Calculated properties

Q: What does DFT (PBEsol) give for a neutral In vacancy (site 2 of 3) in YSc2In3N6 (space group Cm) (24-atom cell) (remark: doubtful)?
A: The total spin moment per cell is 1.08 μ_B.

Q: What does DFT (PBE) give for a neutral N vacancy (next to 3 Al and 1 In) in InAlN2 (space group P3m1) (under +1.5% of biaxial strain in the (0001) plane (on the ordered crystal's own axes), 36-atom cell) (remark: doubtful)?
A: The total spin moment per cell is 0.404 μ_B and the maximum site-projected spin moment is 0.009 μ_B.

Task: estimate the DFT (PBEsol) result for a neutral Ge vacancy in α-quartz GeO2 (space group P3121) (27-atom cell).
Answer: total spin moment per cell 4 μ_B

Q: What does DFT (PBE) give for a Cl(S) center in ordered MgSe0.75S0.25 (space group Pm-3m, no. 221) (site fraction 1/4) (remark: doubtful)?
A: The total spin moment per cell is 0.130 μ_B and the maximum site-projected spin moment is 0.005 μ_B.

Task: estimate the DFT (PBE) result for a C(N) center (site 2 of 2) in beta-Si3N4 (site fraction 1/16).
Answer: total spin moment per cell 0.999 μ_B and maximum site-projected spin moment 0.354 μ_B

Q: What does DFT (PBE) give for a N(O) center (site 8 of 10) in ordered Ta1.5Nb0.5O5 (space group Pm, no. 6) (dopant: N, 5%)?
A: The total spin moment per cell is 1 μ_B and the maximum site-projected spin moment is 0.473 μ_B.

Task: estimate the DFT (r2SCAN) result for a Pb(Li) center in Na2Li2Ba3SrH12 (space group P-4m2, no. 115) (site fraction 1/4) (remark: doubtful: the moment doesn't fit the electron count, so bands are partly filled on this k-mesh).
Answer: total spin moment per cell 0.870 μ_B and maximum site-projected spin moment 0.174 μ_B